Computed values

- triclinic Fe1 Mn2 O6 Sn1 (P1, No. 1): hybrid DFT (HSE06) calculated energy gap 1.73 eV